First-principles data

According to GGA-PBEsol, Sn2TaSe4Te2 (space group C2/m) has a Sn–neighbour distance averaged over the 6 closest atoms of 2.830 Å.